First-principles data

We ran r2SCAN+rVV10 on RaTe in #194 and found that its formation energy per atom is -1.92 eV atom⁻¹.

We ran optB88-vdW on Os2Si3 in Pbcn and found that its formation energy per atom is -0.34 eV atom⁻¹. Experimentally, it has a formation enthalpy of -49.5 kcal/mol (298 K).

We ran HSE on La2Y3LuO9 in #156 and found that its formation energy per atom is -3.63 eV atom⁻¹.

We ran r²SCAN on ScHf5N6 in #12 and found that its formation energy per atom is -1.97 eV atom⁻¹.

When Ba2CeSnS6 in #14 is calculated with r2SCAN+rVV10, the formation energy per atom is -1.78 eV atom⁻¹.

When CuV6O15 in #1 is calculated with r²SCAN, the formation energy per atom is -2.37 eV atom⁻¹.

We ran r²SCAN on MoW2Se3Te3 in #156 (remark: doubtful: it includes the strain energy of another functional's geometry) and found that its formation energy per atom is -0.18 eV atom⁻¹.

We ran r2SCAN+rVV10 on FePtAuCu in #119 (remark: doubtful: it includes the strain energy of another functional's geometry) and found that its formation energy per atom is -0.12 eV atom⁻¹.

We ran LDA on HfTaGa in #69 and found that its formation energy per atom is -0.37 eV atom⁻¹.

We ran r²SCAN on Th6C3N2H in #12 and found that its formation energy per atom is -0.89 eV atom⁻¹.

We ran r²SCAN on CsKPdH4 in #119 and found that its formation energy per atom is -0.33 eV atom⁻¹.

When NaHg6F12 in #148 is calculated with r²SCAN, the formation energy per atom is -1.69 eV atom⁻¹.

We ran r²SCAN on Ac5Pd2O12 in #12 and found that its formation energy per atom is -2.59 eV atom⁻¹.

We ran BEEF-vdW on MgHfZn in #129 and found that its formation energy per atom is -0.10 eV atom⁻¹.

When cubic Y2O3 is calculated with HSE, the formation energy per atom is -3.72 eV atom⁻¹. In experiments on Y2O3 (Ia-3), the formation enthalpy is -3.9561 eV/atom.

When rhombohedral Bi2Te3 in #166 (using the r2SCAN-rVV10 relaxed structure) is calculated with RPA, the formation energy per atom is -0.25 eV atom⁻¹. Experimentally, it has a formation enthalpy of -17.9 kcal/mol (298 K, EMF).

We ran OFR2 on KTaF6 in #166 (remark: doubtful: it includes the strain energy of another functional's geometry) and found that its formation energy per atom is -3.15 eV atom⁻¹.

When Fe2Ni3Pt in C2/m is calculated with r²SCAN, the formation energy per atom is -0.14 eV atom⁻¹.

We ran r²SCAN on α-PbGe4O9 and found that its formation energy per atom is -1.73 eV atom⁻¹.

When Sc4GeCAs in I4mm is calculated with r²SCAN, the formation energy per atom is -1.00 eV atom⁻¹.

When LiP2 in #14 is calculated with r²SCAN, the formation energy per atom is -0.47 eV atom⁻¹.

When TiMoNbIr in #216 is calculated with SevenNet-0 (machine-learned potential), the formation energy per atom is -0.46 eV atom⁻¹.

When Li3Hf2ZrSe6 in #162 is calculated with AM05+SOC (remark: doubtful: it includes the strain energy of another functional's geometry), the formation energy per atom is -1.32 eV atom⁻¹.

We ran r2SCAN+rVV10 on Ac2AgUS6 in #146 and found that its formation energy per atom is -1.81 eV atom⁻¹.